Formula & Symmetry & System & Functional & Formation energy ΔE$_f$ with the Fermi level at the center of the bandgap [eV] \\
\hline
CuInHfS4 & Imma & Mg on In's site, in the growth that favours it most & r²SCAN with HSE06 band edges & 0.14 \\
Sr$_4$Se$_3$S & P4/mmm, no. 123 & S self-interstitial, under the most favorable growth conditions for the defect & r²SCAN+rVV10 with HSE06 band edges & 1.20 \\
Hf2ZrPt4Sb4 & I-42m & As on Sb's site, site 4e at 0 0 0.27, in the growth that favours it most & r²SCAN with HSE06 band edges & 0.59 \\
Rb$_2$(OH)Br & P2$_1$/m, no. 11 & Rb self-interstitial, under the most favorable growth conditions for the defect & r²SCAN+rVV10 with HSE06 band edges & 0.04 \\